Q: What does MACE-MPA-0 (machine-learned potential) give for PtO (F-43m)?
A: The energy per atom referenced to the P42/m structure is 791.4 meV per atom.